Computed values

[MACE-MPA-0 (machine-learned potential)] tetragonal Cd₄MnS₄Se (I-4, tetragonal): unit cell volume (20 atoms) = 522.0 Å³
[BLYP] trigonal CaZn₂P₂ (P-3m1, trigonal): unit cell volume (5 atoms) = 101.1 Å³, volume per atom = 20.23 Å³